| Compound | Symmetry | Theory | Result |
|---|---|---|---|
| hexagonal Ca2Os2I (calcium osmium iodide) | P63/mmc | r2SCAN+rVV10 | volume of the conventional unit cell (10 atoms) 263.2 Å³ |
| orthorhombic In6AsSb5 | Pmmm | PET-OMat-S (machine-learned potential) | unit cell volume (12 atoms) 325.7 Å³ |
| FeMoO(PO4) | P4122 | r2SCAN+U | conventional cell volume (32 atoms) 385.9 Å³; volume per atom 12.06 Å³ |
| monoclinic HgGa2Se2Te2 | C2 | PET-OMAD-S (machine-learned potential) | conventional cell volume (Z = 2) 396.7 Å³; volume per atom 28.33 Å³ |